Simulation summary

CuNiS4 (space group No. 15); hybrid DFT (HSE06); calculated E_gap 0.35 eV
LiC5H3O2N4·2H2O (space group No. 1); r²SCAN+rVV10 and r²SCAN; electron Fröhlich coupling constant 2.86; polaron binding energy for electrons 258 meV; Fröhlich polaron coupling constant for holes 4.53; average energy of the polar longitudinal-optic modes 87 meV
Ba2Au2Al6Ge3 (space group I4mm); DFT (r2SCAN); mean Bader basin volume V_Bader of Ba 26.8 Å3; mean Bader basin volume V_Bader of Au 36.0 Å3; mean Bader basin volume V_Bader of Al 9.5 Å3; mean Bader basin volume V_Bader of Ge 34.7 Å3
RbY2AgS4 (space group No. 63); r²SCAN+rVV10; V_zz at the Rb nucleus 1.31 ×10²¹ V/m²; EFG asymmetry (Rb) 0.66; unsigned quadrupole coupling constant (QCC) of Rb 4.23 MHz; max. NQR freq. (Rb) 2.27 MHz; V_zz at the Ag nucleus -4.05 ×10²¹ V/m²; EFG asymmetry (Ag) 0.62
Bi3AsS6 (space group No. 11), conduction electrons; HSE06+SOC; Seebeck coefficient at 900 K and a carrier concentration of 1e+18 cm⁻³ -486 uV/K; Seebeck coefficient at 900 K and a carrier concentration of 1e+19 cm⁻³ -365 uV/K; Seebeck coefficient at 900 K and a carrier concentration of 1e+20 cm⁻³ -172 uV/K; Seebeck coefficient at 900 K and a carrier concentration of 1e+21 cm⁻³ -42 uV/K
bcc W(110) covered by La10Si8O3(10-10); r²SCAN+rVV10; W_sep 3.17 J m-2; shortest nearest-neighbour distance across the interface 2.47 Å; interfacial contact potential -2.00 eV
cristobalite-like germanium diselenide (space group No. 122), V_{Se} center; r²SCAN+rVV10 with HSE06 band edges; (2+/0) level relative to the valence band maximum 0.17 eV; (2+/0) level's depth below the conduction band minimum 2.20 eV; (0/-) level relative to the valence band maximum 1.37 eV; (0/-) level's depth below the conduction band minimum 1.00 eV; (-/2-) level relative to the valence band maximum 1.55 eV; (-/2-) level's depth below the conduction band minimum 0.82 eV
K2TlUCl6 (space group No. 12); hybrid DFT (HSE06); calculated smallest direct gap 2.93 eV